DFT results

[LAK] Na₆Si₃OS₈ (P2₁/c): unit cell volume = 1560 Å³, number of formula units Z = 4, volume per atom = 21.67 Å³
[r2SCAN meta-GGA] YbMn2 (Ama2): unit cell volume (24 atoms) = 484.1 Å³
[r2SCAN meta-GGA] Ba6AuSn2 (P21/c): unit cell volume (18 atoms) = 854.1 Å³, volume per atom = 47.45 Å³
[r2SCAN meta-GGA] ScZnAl (P6̄m2): volume of the unit cell = 52.98 Å³, number of atoms in the cell = 3
[r2SCAN meta-GGA] Pd₂CuZn (P4/mmm): volume of the conventional unit cell (4 atoms) = 54.04 Å³
[rVV10] ordered Ga₂S₀.₅Se₁.₅Te (R3m): unit cell volume (hexagonal axes, 30 atoms) = 726.3 Å³
[SevenNet-l3i5 (machine-learned potential)] Mg₂OS (Cm): volume of the unit cell (16 atoms) = 265.2 Å³
[r2SCAN meta-GGA] CrTiO₃ (R3c): conventional cell volume (hexagonal axes, Z = 6) = 299.1 Å³
[r2SCAN meta-GGA] Mg₂CrB₆ (P6/mmm): cell volume V = 80.91 Å³, number of formula units Z = 1
[rVV10] CO2 (Pbcn): unit cell volume (Z = 4) = 170.9 Å³
[r2SCAN meta-GGA] ZrAuInGa (Pmmm): cell volume V (4 atoms) = 76.32 Å³
[DFT (PBEsol)] Hf₄Zr₃IrSi₈ (Pm): unit-cell volume (16 atoms) = 263.5 Å³
[DFT (PBEsol)] LaZn₅Ga₂ (Immm): cell volume V = 278.3 Å³, number of atoms in the cell = 16
[DFT (PBEsol)] MgCo₂Al₃ (P4/mmm): unit cell volume (6 atoms) = 82.13 Å³
[r2SCAN meta-GGA] Mg₂Cu₃O₅ (Imm2): unit-cell volume = 228.7 Å³, number of formula units Z = 2
[r2SCAN+rVV10] BaGdAgS3 (Cmcm): unit cell volume (Z = 4) = 583.4 Å³
[DFT (PBEsol)] cubic potassium calcium fluoride: volume of the unit cell (Z = 1) = 85.90 Å³, volume per atom = 17.18 Å³
[r2SCAN meta-GGA] Sr₂Fe₃O₈ (P1̄): unit cell volume (13 atoms) = 164.5 Å³
[r2SCAN meta-GGA] DyFe₆Ga₆ (Immm): cell volume V = 368.2 Å³, number of atoms in the cell = 26
[HSE06 hybrid DFT] Rh₂CoAs (I4/mmm): volume of the unit cell = 106.9 Å³, number of atoms in the cell = 8
[MACE-MPA-0 (machine-learned potential)] ordered Mg₀.₈Zn₀.₂S₀.₂Se₀.₂Te₀.₆ (Cm): unit cell volume = 593.3 Å³, number of atoms in the cell = 20, volume per atom = 29.66 Å³
[DFT (PBEsol)] MoCo₂ (Fd3̄m): unit cell volume (24 atoms) = 278.9 Å³
[r2SCAN+rVV10] Rb₂Te₅ (C2/m): cell volume (14 atoms) = 544.0 Å³, volume per atom = 38.86 Å³
[r2SCANh] KAgO (I4/mmm): unit cell volume (Z = 8) = 526.3 Å³